Simulation summary

rhombohedral GdSe2Tl (R-3m, rhombohedral) | r2SCAN meta-GGA | shear modulus: 24 GPa | Young's modulus: 61 GPa
monoclinic AlIn3N4 (Cm, monoclinic) | r²SCAN+rVV10 | shear modulus: 67 GPa | Young's modulus: 176 GPa